Simulation summary

* AuNi$_4$N [No. 15]: r2SCAN meta-GGA colour CIELAB (L*) 78, colour CIELAB (a*) 0.00, colour CIELAB (b*) 5, colour CIELAB (C*) 5
* AgTiSc [No. 63]: r2SCAN meta-GGA colour CIELAB (L*) 79, colour CIELAB (a*) -1, colour CIELAB (b*) 0.00, colour CIELAB (C*) 1
* SnAs2Te4 [Cmcm]: r2SCAN+rVV10 colour CIELAB (L*) 87, colour CIELAB (a*) 1, colour CIELAB (b*) 0.00, colour CIELAB (C*) 1
* Th2CuSi3 [P-6m2]: r2SCAN meta-GGA colour CIELAB (L*) 80, colour CIELAB (a*) 3, colour CIELAB (b*) -1, colour CIELAB (C*) 3